Computed values

Calculations on Y2ZnGa2O7 (P63mc) with r²SCAN yield a D_calc of 5.55 g/cc, an E_hull (compound itself excluded from the hull) of 58 meV atom⁻¹ and a cohesive energy (E_coh) of 5.68 eV atom⁻¹.
Calculations on SrZnSbAs (Pnma, no. 62) with r²SCAN yield a D_calc of 5.71 g/cc, an E_hull (compound itself excluded from the hull) of 35 meV atom⁻¹, a cohesive energy (E_coh) of 2.95 eV atom⁻¹ and an electronic density of states at the Fermi level N(E_F) of 0.042 per eV per atom.
Calculations on SrLa₂GeSe₂ (I4mm, no. 107) with r2SCAN+rVV10 yield a D_calc of 5.55 g/cc, an E_hull (compound itself excluded from the hull) of 48 meV atom⁻¹, a cohesive energy (E_coh) of 5.19 eV atom⁻¹ and an electronic density of states at the Fermi level N(E_F) of 0.20 per eV per atom.
Calculations on AlGaN2 (P-4m2) with PBEsol yield a D_calc of 4.743 g/cc, an average distance from each atom to its closest neighbor of 1.914 angstrom, a lattice parameter a of 3.141 angstrom, a cell length c of 8.851 angstrom and a mean distance d_avg of the 4 nearest atoms from the Al site of 1.899 angstrom.